[r2SCAN+rVV10] AgCdF6 (P-1): net magnetic moment = 0.00 μB/atom
[r²SCAN] Rb2Mg3ScF12 (R-3m): net magnetic moment = 0.06 μB/atom
[vdW-DF-C09] Sc3CoCu2 (P4/mmm), with the lattice vectors of Sc3CoAu2: net magnetic moment = 0.07 μB/atom
[r²SCAN] GdCoC (P42/mmc): net magnetic moment = 0.00 μB/atom
[PBEsol] CoPd3Ni4 (P4/mmm): net magnetic moment = 0.70 μB/atom
[LDA] Cr2CdC (Cm), parallel spins (remark: doubtful): net magnetic moment = 0.00 μB/atom
[HSE06+D3(BJ)] NbMo3Se5Te3 (P3m1): net magnetic moment = 0.08 μB/atom
[r²SCAN] orthorhombic ErMnO3 (remark: 4f moments left out): net magnetic moment = 0.00 μB/atom
[r2SCAN+U] BaCo2(PO4)2·H2O (C2): net magnetic moment = 0.00 μB/atom
[r²SCAN] Sc2MoGe2 (P4/mbm): net magnetic moment = 0.00 μB/atom
[r2SCAN+rVV10] TaOsB (Pmma): net magnetic moment = 0.00 μB/atom
[r²SCAN] LiNb2O5 (P1): net magnetic moment = 0.00 μB/atom
[BEEF-vdW] Sc3Zr3Ni2 (Amm2): net magnetic moment = 0.00 μB/atom
[r²SCAN] V2Ru3Pt3 (Pmmm): net magnetic moment = 0.00 μB/atom
[r2SCAN+rVV10] Na4Ac3PuS8 (R-3m): net magnetic moment = 0.31 μB/atom
[r²SCAN] Ti5GaSn2 (I4/mcm): net magnetic moment = 0.00 μB/atom
[r²SCAN] SmPd2Ge (Pnma) (remark: 4f moments left out): net magnetic moment = 0.00 μB/atom
[r2SCAN+rVV10] AgZn2InTe4 (I-4): net magnetic moment = 0.00 μB/atom
[r²SCAN] Ta2OsHg (P4/nmm): net magnetic moment = 0.00 μB/atom
[rev-vdW-DF2+SOC] U2Rh2In (P4/mbm): net magnetic moment = 0.38 μB/atom
[r²SCAN] TiMoN2 (P4/mmm): net magnetic moment = 0.00 μB/atom
[r²SCAN] AgCu2MnS4 (I-42m): net magnetic moment = 0.25 μB/atom
[r2SCAN+U] Fr2Cu3NiF10 (P-1): net magnetic moment = 0.06 μB/atom
[HSE06] FeAlO3 (R-3): net magnetic moment = 0.00 μB/atom; vs observed: FeAlO3 (orthorhombic, Pna21): saturation moment per atom 0.08 μB (powder, approximate, spontaneous magnetization per Fe)